Simulation summary

Within r²SCAN+rVV10, W(100) [Im-3m] deposited on RbH(100) [Fm-3m] is found to have a smallest cross-interface atomic separation of 1.80 angstrom and an interface dipole barrier of 3.98 eV.

Within r²SCAN+rVV10, K2SnGeCl6 (R3) is found to have an electron DOS effective mass of 2.3 m0, an effective conduction band density of states (300 K) of 8.9e+19 cm^-3, a CB1–CB2 separation of 0.00 eV, an effective mass of a hole (m*h) of 0.41 m0, a DOS effective mass m*_DOS (holes) of 0.40 m0 and a 300 K effective density of valence-band states NV of 6.2e+18 cm^-3.

KNiIrF6 (Imma) was studied in r²SCAN+U, where its average K Bader charge equals 0.94 e, its average Ni Bader charge equals 1.50 e, its average Ir Bader charge equals 1.73 e and its average F Bader charge equals -0.69 e.

Mn2Ni3Zn (P4/mmm) was studied in r²SCAN (remark: metallic, and in good metals electrons carry most of the heat), where its bulk-to-shear modulus ratio equals 2.04, its longitudinal wave velocity equals 5.70 km s⁻¹, its shear wave velocity equals 3.11 km s⁻¹, its vm equals 3.47 km s⁻¹, its Debye temperature TD equals 449 K and its minimal lattice thermal conductivity (k_min) equals 1.3 W/mK.

Sr3Al2As4 (C2/c) (at 600 K) was studied in r²SCAN+rVV10, where its median free path of the heat carriers equals 17 nm, its v_median of heat-carrying phonons equals 2.5 km s⁻¹ and its median τph (heat carriers) equals 5.7 ps.

Within HSE06+SOC, electrons in RuTe2 (Pa-3) is found to have a Seebeck coefficient at 900 K and a carrier concentration of 1e+18 cm⁻³ of -273 uV/K, a Seebeck coefficient at 900 K and a carrier concentration of 1e+19 cm⁻³ of -278 uV/K and a Seebeck coefficient at 900 K and a carrier concentration of 1e+20 cm⁻³ of -120 uV/K.

In5Ga7 (P1) was studied in r²SCAN, where its mean Bader basin volume V_Bader of In equals 24.8 Å3 and its mean Bader basin volume V_Bader of Ga equals 20.3 Å3.

Within r²SCAN+U, Sr3CoScO6 (R-3c) (at 600 K) is found to have a wavenumber below which vibrational modes carry 50% of the heat current of 94 cm-1 and a wavenumber below which vibrational modes carry 90% of the heat current of 334 cm-1.

KSrRhF6 (P312) (+0.5% biaxial strain in the (11-20) plane) was studied in GGA-PBEsol, where its ΔE vs. the undeformed cell equals 0.150 meV per atom and its ⟨σ∥⟩ (tension positive) equals 0.292 GPa.

Within r²SCAN+rVV10 with HSE06 band edges, the MgI2(01-11) [P-3m1]/Si(100) [Fd-3m] interface, coincidence cell 3 is found to have a valence band offset Ev(film) − Ev(substrate) of -1.48 eV and a conduction band offset Ec(film) − Ec(substrate) of 1.55 eV.

Within PET-OMAD-S (machine-learned potential), Cd2SnHg3Te6 (Cm) is found to have a ΔEf of -0.2 eV/atom.

Au3Cu on AlGaN2(10-10) was studied in r²SCAN, where its interface energy E_int equals 1.68 J m⁻².